Simulation summary

r2SCAN meta-GGA gives Zr$_{5}$Si$_{2}$Bi (I4/mcm, tetragonal) a shortest Si–Si distance of 2.58 Å, a first-neighbor distance r(Zr–Si) of 2.75 Å and a first-neighbor distance r(Zr–Bi) of 3.03 Å.

r2SCAN+rVV10 gives ZrC5H5Br3 (P-1) a shear elastic modulus of 8.1 GPa, a Young's modulus E of 20.8 GPa, a Poisson's coefficient ν of 0.28, a theoretical density of 3.24 g/cm3, an inverse volume compressibility of 15.1 GPa and an A^U of 1.9.

r2SCAN+rVV10 predicts that LuNaRb$_{2}$Cl$_{6}$ (Fm-3m, cubic) has a 4p orbital population per Rb atom (occupied states) of 6.0, a barycentre of the filled part of the Rb 4p band referenced to the valence band edge E$_{v}$ of -8.67 eV, a 5d orbital population per Lu atom (occupied states) of 1.8, a 4f orbital population per Lu atom (occupied states) of 14, a barycentre of the filled part of the Lu 4f band referenced to the valence band edge E$_{v}$ of -2.34 eV and a 3p orbital population per Cl atom (occupied states) of 5.6.

r2SCAN meta-GGA predicts that IrRhMg$_{4}$La$_{2}$(100) surface (Amm2, orthorhombic) (half a layer of Mg termination above Mg and LaIr and, on the other side, half a layer of Mg termination above LaRh) has a mean E$_{surf}$ of 0.97 J m⁻² and an average isotropic surface stress (positive = tensile) of 0.9 N/m.

r2SCAN meta-GGA predicts that indium niobate (InNbO$_{4}$) (Pnc2, orthorhombic) has a 2p orbital population per O atom (occupied states) of 4.9 and a barycentre of the filled part of the O 2p band referenced to the valence band edge E$_{v}$ of -2.14 eV.

r2SCAN meta-GGA predicts that Co$_{2}$Mo (Immm, orthorhombic) (ε$_{biax}$ = +3% in the (001) plane, all other strains zero) has a lowest ω$_{opt}$(Γ) (< 0 if imaginary) of 140.5 cm-1.

PET-OMat-S (machine-learned potential) predicts that HgBr$_{3}$ (C2, monoclinic) has an E$_{form}$ of -0.5 eV/atom.

r2SCAN+rVV10 with HSE06 band edges gives Fm-3m Co(111) on Fm-3m NiO(100) (remark: this method failed a lab check: a barrier's change between two metals on one substrate) a Schottky barrier to the conduction band of 2.53 eV and a Schottky barrier to the valence band of 2.10 eV.

HSE06 hybrid DFT gives lithium indium phosphate (Li$_{3}$In$_{2}$(PO$_{4}$)$_{3}$) (P2$_{1}$/c, monoclinic) a computed minimum direct energy gap of 5.97 eV and a computed E$_{g}$ (with SOC) of 5.86 eV.

Boltzmann equation in r2SCAN predicts that TaInSr$_{2}$O$_{6}$ (P2$_{1}$/c, monoclinic) has a r2SCAN BTE coherent share of κ$_{lat}$ at 300 K of 12.55 %, a r2SCAN Boltzmann-transport lattice thermal conductivity anisotropy (highest/lowest direction) at 300 K of 1.07, a κ$_{lat}$ along the lowest-conductivity axis (T = 300 K, r²SCAN) of 3.97 W/(m K), an average frequency-normalised phonon linewidth at 300 K (Boltzmann transport, r2SCAN) of 2.80 % and an average lattice thermal conductivity at 300 K from the Boltzmann transport equation with r2SCAN of 4.09 W/(m K).

r2SCAN meta-GGA predicts that InRh$_{4}$Y$_{3}$ (R-3m, rhombohedral) has a ⟨q$_{Bader}$⟩(Y) of 1.62 e, a ⟨q$_{Bader}$⟩(Rh) of -1.29 e and a ⟨q$_{Bader}$⟩(In) of 0.30 e.

r2SCAN+U gives Ba6ZnMn2Cl6F12 (P-3) a V$_{zz}$ at the Ba nucleus of -3.55 ×10²¹ V/m², an EFG asymmetry parameter η at the Ba site of 0.93, an absolute value of the nuclear quadrupole coupling constant of barium of 20.3 MHz, a highest zero-field quadrupole resonance frequency of the Ba nuclei of 11.5 MHz, a V$_{zz}$ at the Zn nucleus of 0.27 ×10²¹ V/m² and an EFG asymmetry parameter η at the Zn site of 0.00.